MgBe<sub>5</sub>S<sub>2</sub>Te<sub>4</sub> (P3m1)
functional: PBEsol
lowest ω<sub>opt</sub>(Γ) (< 0 if imaginary): 28.00 cm-1

Al<sub>2</sub>Tl<sub>2</sub>SSe<sub>3</sub> (P3m1)
functional: PET-OMat-S (machine-learned potential)
lowest ω<sub>opt</sub>(Γ) (< 0 if imaginary): 29.09 cm-1